When LiSrInP2 in P2_1/c, #14 is calculated with PBE, the unit-cell volume is 467.6 Å³ and the number of atoms in the cell is 20.
When Hf3Cr2C2N3 in R3m, #160 is calculated with MACE-MPA-0 (machine-learned potential), the unit-cell volume (hexagonal axes, Z = 3) is 318.6 Å³.
We ran PBE on LiCoSi2 in Cmcm, #63 and found that its unit-cell volume is 205.8 Å³ and its number of formula units Z is 4.
When Ca4GeAs in P4/mmm, #123 is calculated with r2SCAN+D3(BJ), the unit-cell volume is 172.8 Å³ and the number of atoms in the cell is 6.
When Ta3S2 in I4/mmm, #139 is calculated with vdW-DF-cx, the unit-cell volume is 164.8 Å³, the number of atoms in the cell is 10 and the volume per atom is 16.48 Å³.
When CoSi2 in C2/m, #12 is calculated with HSE03, the unit-cell volume is 146.8 Å³ and the number of formula units Z is 4.
When WRu7 in P-6m2, #187 is calculated with r2SCAN, the unit-cell volume is 110.2 Å³, the number of formula units Z is 1 and the volume per atom is 13.77 Å³.
When MgHf2Ti in P4/mmm, #123 is calculated with r2SCAN+SOC, the unit-cell volume is 83.92 Å³ and the number of formula units Z is 1.
We ran PET-OMAD-S+D3(BJ) (machine-learned potential) on Sc5AuS8 in F-43m and found that its unit-cell volume (56 atoms) is 1150 Å³ and its volume per atom is 20.54 Å³.
When Li2TaNb5O16 in P1 is calculated with vdW-DF2, the unit-cell volume (24 atoms) is 294.7 Å³ and the volume per atom is 12.28 Å³.
When 2H delafossite CuAlO2 is calculated with WC, the unit-cell volume is 80.06 Å³ and the number of atoms in the cell is 8.
We ran r2SCAN on AlO(OH) in Pmn21 and found that its unit-cell volume (8 atoms) is 56.40 Å³.
We ran r2SCAN+rVV10 on naphthalene (C10H8) and found that its unit-cell volume is 322.9 Å³ and its number of formula units Z is 2.
We ran HSE06 on Co3PtAl4 in Pmmm, #47 (remark: doubtful: a missing or small moment may come from starting with too little spin, or none) and found that its unit-cell volume (Z = 1) is 96.00 Å³.
We ran PBE on ordered Ge0.25Sn0.75O2 in Pmmm, #47 and found that its unit-cell volume (12 atoms) is 143.2 Å³.
When Pd6AuZn in Fm-3m, #225 is calculated with r2SCAN, the unit-cell volume (Z = 4) is 480.6 Å³.